Simulation summary

At the r2SCAN+rVV10 level, orthorhombic Zn₂Al₂PN₅ (space group Pmmn) shows a cell volume V (Z = 2) of 203.2 Å³ and a volume per atom of 10.16 Å³.